Computed values

ZnGa [#12] was studied in DFT (r2SCAN), where its conventional cell volume equals 261.3 Å³ and its number of formula units Z equals 8.
Within DFT (r2SCAN), ZrCuP [#139] is found to have a conventional cell volume of 181.1 Å³, a number of atoms in the cell of 12 and a volume per atom of 15.09 Å³.
ThCrAsO [#129] was studied in DFT (r2SCAN), where its conventional cell volume equals 140.0 Å³ and its number of atoms in the cell equals 8.
Within DFT (r2SCAN), TiOS [#198] is found to have a conventional cell volume (12 atoms) of 158.6 Å³.
Ca2ZrSnO6 [#123] was studied in rigid-ion Morse (force field), where its conventional cell volume equals 135.3 Å³, its number of atoms in the cell equals 10 and its volume per atom equals 13.53 Å³.
KW3O9 [#183] was studied in PET-OMat-S (machine-learned potential), where its conventional cell volume (13 atoms) equals 189.8 Å³.
Within DFT (PBEsol), BaScP2O8 [P-3m1] is found to have a conventional cell volume of 177.2 Å³ and a number of atoms in the cell of 12.
Within DFT (r2SCAN), Dy2O3 [#164] is found to have a conventional cell volume (5 atoms) of 67.40 Å³ and a volume per atom of 13.48 Å³.
2-MnP4 [#2] was studied in r2SCAN0, where its conventional cell volume equals 142.3 Å³ and its number of atoms in the cell equals 10.
Within DFT (PBEsol), BaScTe2F [#123] is found to have a conventional cell volume (Z = 1) of 137.0 Å³.
Within DFT (PBEsol), ZrScTi2Ni8Al4 [#139] is found to have a conventional cell volume of 416.6 Å³, a number of formula units Z of 2 and a volume per atom of 13.02 Å³.
Within hybrid DFT (HSE06), PuAl3 [#221] (remark: not the ground state) is found to have a conventional cell volume (Z = 1) of 76.92 Å³.